Calculated properties

Calculations on a (001)-oriented WMn₂B₄ surface [Immm, #71] (top layer Mn, then B) with r²SCAN yield a tensile surface stress averaged over directions of 0.7 N/m.
With r2SCAN+rVV10, we obtain for a (010)-oriented SbOF₃ surface [P1̄, #2] (top layer 2 F, then Sb) a tensile surface stress averaged over directions of 0.3 N/m.
With r²SCAN, we obtain for a (001)-oriented YFe₂B₂ surface [I4/mmm, #139] (top layer half a plane of Y, then B) a tensile surface stress averaged over directions of 0.5 N/m.
Calculations on a (100)-oriented Ti₅Si₄ surface [P4₁2₁2, #92] (top layer Si, then half a plane of Ti and Ti₂Si) with r²SCAN yield a tensile surface stress averaged over directions of 2.1 N/m.
With r²SCAN, we obtain for a (100)-oriented delta-TaNi₃ surface (top layer TaNi₃, then TaNi₃) a tensile surface stress averaged over directions of 2.8 N/m.
Calculations on a (001)-oriented ordered Mg₀.₂₅Hg₀.₅Cd₀.₂₅S surface [I4̄2m, #121] (top layer half a plane of Hg, then 2 S) with r2SCAN+rVV10 yield a tensile surface stress averaged over directions of 0.1 N/m.
With r²SCAN, we obtain for the (010) surface of GaSbO4 [Cmmm] (ending in O over GaSbO2) a tensile surface stress averaged over directions of 2.0 N/m.
Calculations on a (110)-oriented rock-salt TiC surface (top layer half a plane of TiC, then TiC) with r²SCAN yield a tensile surface stress averaged over directions of 1.0 N/m.
Calculations on a (001)-oriented SrZnCr(PO₄)₂ surface [P1̄, #2] (top layer Sr, then O) with r2SCAN+U yield a tensile surface stress averaged over directions of -0.3 N/m.
With r²SCAN, we obtain for the (001) surface of K2MoO3S [C2/m] (ending in S over O) a tensile surface stress averaged over directions of 0.4 N/m.
With r²SCAN, we obtain for a (110)-oriented ordered In₀.₅Ga₀.₅N surface [Pmc2₁, #26] (top layer InGaN₂, then InGaN₂) a tensile surface stress averaged over directions of -0.9 N/m.
With r²SCAN, we obtain for a (112̄0)-oriented La₂YMg₆ surface [P6/mmm, #191] (top layer 3 Mg, then La₂Y) a tensile surface stress averaged over directions of 0.8 N/m.